compound, space group, method, remark, total spin moment [μB per formula unit]
CuCo, Pmm2, DFT (PBEsol), another spin order may be lower, 1.53